With r2SCAN+D4, we obtain for (HClO)(Cl₂) [P2₁/c] a total magnetic moment per formula unit of 0.00 μB.
Calculations on Y₂PH₃ [P3̄m1] with r2SCANh yield a total magnetic moment per formula unit of 0.00 μB.
Calculations on Fe2NiPt4In [Fmmm] with HSE06 (remark: another spin order may be lower) yield a total magnetic moment per formula unit of 8.70 μB.
Calculations on CoTa2S6 [C2/m] with r2SCAN+rVV10 yield a total magnetic moment per formula unit of 0.00 μB.
With r2SCAN+U, we obtain for CoTi₂O₅ [Cmcm] a total magnetic moment per formula unit of 0.00 μB.
With HISS, we obtain for LiOsF₆ [R3̄] (remark: other calculations of this phase find no net moment) a total magnetic moment per formula unit of 3.00 μB.
Calculations on FeMoBr₆ [P3̄1m] with r2SCAN+U yield a total magnetic moment per formula unit of 0.00 μB.
With r²SCAN, we obtain for VO₂ [Fd3̄m] a total magnetic moment per formula unit of 0.99 μB.